{"formula": "Ba2(O2)F6", "sg": "P-1", "xc": "r2SCAN", "shortest O–O bond length [Å]": 1.15, "shortest F–F bond length [Å]": 1.95, "dNN(O–F) [Å]": 2.05, "dNN(Ba–F) [Å]": 2.60}
{"formula": "Cs2AgIn2GaTe6", "sg": "C2/c, No. 15", "xc": "r2SCAN", "magnetization M [μB per atom]": 0.00}
{"formula": "KNaTiF6", "sg": "Pna21, No. 33", "xc": "r2SCAN", "average volume per atom [A^3/atom]": 15.0}
{"formula": "Ca5Se4Te", "sg": "I4/m, No. 87", "xc": "r²SCAN0", "theoretical lowest direct band-gap energy E_dir [eV]": 4.314}